Ca2 La1 O6 Sb1 [Pc]
functional: r2SCAN meta-GGA
largest electro-optic tensor element r_ij: 2.41 pm/V
max. electro-optic FOM (n³r): 18.0 pm/V
maximum electro-optic figure of merit n³r/ε (ε along the field): 0.99 pm/V

CuAuAl₂Te₄ (copper gold aluminum telluride) [I-4]
functional: r2SCAN and r2SCAN+rVV10
largest electro-optic tensor element r_ij: 4.05 pm/V
max. electro-optic FOM (n³r): 116 pm/V
maximum electro-optic figure of merit n³r/ε (ε along the field): 10.2 pm/V

Ag2 Hg1 S3 Se1 Si1 [Cm]
functional: r2SCAN meta-GGA
largest electro-optic tensor element r_ij: 13.4 pm/V
max. electro-optic FOM (n³r): 279 pm/V
maximum electro-optic figure of merit n³r/ε (ε along the field): 21.2 pm/V

Ag2 Ge1 S2 Se1 [Cmc2₁]
functional: r2SCAN meta-GGA
largest electro-optic tensor element r_ij: 5.51 pm/V
max. electro-optic FOM (n³r): 141 pm/V
maximum electro-optic figure of merit n³r/ε (ε along the field): 12.2 pm/V

alpha-cristobalite silica [P4₁2₁2]
functional: r2SCAN meta-GGA
largest electro-optic tensor element r_ij: 0.04 pm/V
max. electro-optic FOM (n³r): 0.14 pm/V
maximum electro-optic figure of merit n³r/ε (ε along the field): 0.04 pm/V

Be4 O7 Te1 [F-43m]
functional: r2SCAN meta-GGA
largest electro-optic tensor element r_ij: 0.69 pm/V
max. electro-optic FOM (n³r): 3.85 pm/V
maximum electro-optic figure of merit n³r/ε (ε along the field): 0.54 pm/V
refractive index (RI): 1.77

Mg₃CdS₄ (magnesium cadmium sulfide) [P-43m]
functional: r2SCAN meta-GGA
largest electro-optic tensor element r_ij: 0.94 pm/V
max. electro-optic FOM (n³r): 7.92 pm/V
maximum electro-optic figure of merit n³r/ε (ε along the field): 1.16 pm/V
refractive index (RI): 2.033

Zr₃TiO₈ (zirconium titanium oxide) [I-42m]
functional: r2SCAN meta-GGA
largest electro-optic tensor element r_ij: 2.03 pm/V
max. electro-optic FOM (n³r): 23.7 pm/V
maximum electro-optic figure of merit n³r/ε (ε along the field): 0.52 pm/V